Within r²SCAN+rVV10, monoclinic LuNbO$_{4}$(010) on tetragonal PtS(112), coincidence cell 2 is found to have a work of separation of 0.706 J/m², a shortest distance across of 2.12 Å and an interface dipole of -0.637 eV.
Within r²SCAN+rVV10, cubic Y$_{3}$Al$_{5}$O$_{12}$(110) on monoclinic TiS$_{3}$(001) is found to have a shortest distance across of 2.58 Å.
Within r²SCAN+rVV10 with HSE06 band edges, F on Te's site in HgGa4Sb4Te in R3m (in the growth that favours it most) is found to have a formation energy with Fermi level at valence band top (charge +1) of 0.86 eV and a formation energy with Fermi level at valence band top (charge -1) of 1.19 eV.
Within r2SCAN, cubic GaAuMgSc in F$\bar{4}$3m is found to have a mean Bader charge (Sc) of 1.53 e, a mean Bader charge (Mg) of 1.59 e, a mean Bader charge (Au) of -1.99 e and a mean Bader charge (Ga) of -1.13 e.